First-principles data

In₂N₆Sc₃Y (space group Amm2, #38)
functional: BEEF-vdW
cell volume V: 305.1 Å³
number of atoms in the cell: 24

CsLaHf2S6 (space group P-31m)
functional: r²SCAN
cell volume V: 331.1 Å³
number of formula units Z: 1
volume per atom: 33.11 Å³

As₃Ga₄P (space group Pmm2, #25)
functional: GGA-PBE
cell volume V: 183.8 Å³
number of formula units Z: 1

TlLaO2 (space group R-3m)
functional: r2SCAN+rVV10
cell volume V (hexagonal axes): 227.8 Å³
number of formula units Z: 3

rutile HfO₂
functional: PW91
cell volume V (Z = 2): 76.20 Å³

C₂Nb₃P₂Sc (space group P3m1, #156)
functional: r²SCAN
cell volume V: 111.8 Å³
number of atoms in the cell: 8

KTbTe₃Zn (space group Cmcm, #63)
functional: r2SCANh
cell volume V: 806.9 Å³
number of atoms in the cell: 24
volume per atom: 33.62 Å³

B₄MoNbTi₂ (space group Amm2, #38)
functional: r2SCAN+D3(BJ)
cell volume V: 167.4 Å³
number of atoms in the cell: 16

Cd₂MgS₃ (space group P3m1, #156)
functional: LDA
cell volume V: 138.6 Å³
number of atoms in the cell: 6
volume per atom: 23.10 Å³

Cs2SnI3Br (space group I4mm)
functional: r²SCAN
cell volume V (14 atoms): 725.8 Å³

GaO₃Sc (space group P6₃cm, #185)
functional: r²SCAN
cell volume V: 326.1 Å³
number of formula units Z: 6

CSn₁₃ (space group I4̄m2, #119)
functional: GGA-PBEsol
cell volume V: 887.4 Å³
number of formula units Z: 2